First-principles data

## TiCO4 (P6_3mc, No. 186)
MACE-MPA-0+D3(BJ) (machine-learned potential) results
volume of the conventional unit cell: 195.9 Å³
number of atoms in the cell: 12

## VP2S6 (R3, No. 146)
rVV10 results
cell volume (hexagonal axes, 27 atoms): 580.0 Å³

## SrAuSe2 (C2/m)
r2SCAN meta-GGA results
unit cell volume: 448.1 Å³
number of atoms in the cell: 16

## TlCr(SO4)2 (C2/m, No. 12)
r2SCAN meta-GGA results
unit cell volume (24 atoms): 340.1 Å³

## MnWIr6 (P-6m2, No. 187)
r2SCAN meta-GGA results
remark: not the ground state
volume of the unit cell: 113.8 Å³
number of atoms in the cell: 8

## MgCdSn4O6 (Pm, No. 6)
r2SCAN+D3(BJ) results
unit cell volume (12 atoms): 207.9 Å³

## LaGeSi (I-4m2)
MACE-MPA-0 (machine-learned potential) results
cell volume V (12 atoms): 275.5 Å³
volume per atom: 22.96 Å³

## Hg2SeTe (Pmc2_1, No. 26)
PET-OMat-S (machine-learned potential) results
volume of the unit cell (8 atoms): 270.6 Å³

## SiO(NO3)2 (P2_1, No. 4)
r2SCAN+rVV10 results
volume of the unit cell (20 atoms): 243.8 Å³
volume per atom: 12.19 Å³

## LiHgBr3 (C2/m, No. 12)
HSE06+D3(BJ) results
volume of the conventional unit cell: 556.2 Å³
number of formula units Z: 4

## LiCu2BiS4 (I-42m, No. 121)
r2SCAN+SOC results
unit cell volume (Z = 2): 334.1 Å³
volume per atom: 20.88 Å³

## KPtSn3 (I4mm, No. 107)
r2SCAN meta-GGA results
unit-cell volume (10 atoms): 268.5 Å³

## Cu2CdSnSe4 (copper cadmium tin selenide) (Fmm2, No. 42)
DFT (PBEsol) results
cell volume: 769.7 Å³
number of atoms in the cell: 32
volume per atom: 24.05 Å³

## rock-salt NaCl
DFT (PBE) results
cell volume V: 183.7 Å³
number of atoms in the cell: 8

## BaNb2WSe6 (P-6, No. 174)
r2SCAN meta-GGA results
unit cell volume (Z = 1): 257.0 Å³
volume per atom: 25.70 Å³

## Ni2Ir (P-6m2, No. 187)
r2SCAN meta-GGA results
remark: doubtful
unit cell volume: 73.19 Å³
number of atoms in the cell: 6
volume per atom: 12.20 Å³

## GeReS3 (P2_1/c, No. 14)
r2SCAN meta-GGA results
conventional cell volume (Z = 8): 834.4 Å³

## GaAlPSb (P3m1, No. 156)
DFT (PBE) results
volume of the conventional unit cell: 102.0 Å³
number of atoms in the cell: 4
volume per atom: 25.49 Å³

## NaLi7B4O10 (P1, No. 1)
DFT (PBE) results
cell volume V: 215.1 Å³
number of formula units Z: 1

## LuFeSi (P-62m, No. 189)
r2SCAN meta-GGA results
remark: doubtful
unit cell volume: 153.7 Å³
number of atoms in the cell: 9
volume per atom: 17.07 Å³

## Au3SiBi (Imma, No. 74)
r2SCAN meta-GGA results
volume of the unit cell: 420.6 Å³
number of atoms in the cell: 20
volume per atom: 21.03 Å³

## Sr2ZrTiO6 (P4mm, No. 99)
DFT (PBEsol) results
unit cell volume: 130.7 Å³
number of formula units Z: 1

## GaAl4N2Sb3 (I-4m2, No. 119)
r2SCAN meta-GGA results
cell volume V (20 atoms): 389.0 Å³
volume per atom: 19.45 Å³

## Na3NbSe4 (I-43m, No. 217)
r2SCAN meta-GGA results
conventional cell volume: 415.0 Å³
number of formula units Z: 2
volume per atom: 25.94 Å³

## In2Al2B3N7 (Imm2)
SevenNet-0 (machine-learned potential) results
cell volume V: 269.1 Å³
number of atoms in the cell: 28

## K2InMoF6 (Pmmn, No. 59)
r2SCAN+U results
cell volume V: 404.6 Å³
number of atoms in the cell: 20

## BaSrMgAs2 (Cmc21)
PET-OMAD-S+D3(BJ) (machine-learned potential) results
conventional cell volume: 564.3 Å³
number of formula units Z: 4

## GeTe3 (P4/mmm, No. 123)
HSE06 hybrid DFT results
unit cell volume (4 atoms): 117.8 Å³

## PdNiSi2 (Pmn21)
DFT (PBEsol) results
volume of the unit cell: 106.0 Å³
number of formula units Z: 2

## tetragonal bismuth(III) oxychloride
B3LYP results
remark: it relaxed far from the starting structure
conventional cell volume (6 atoms): 135.4 Å³

## FeCoPtNi (Pmmm, No. 47)
DFT (PBEsol) results
unit cell volume (Z = 1): 47.65 Å³

## Cd3ZnHgSe4Te (Cm, No. 8)
r2SCAN meta-GGA results
unit cell volume: 577.0 Å³
number of formula units Z: 2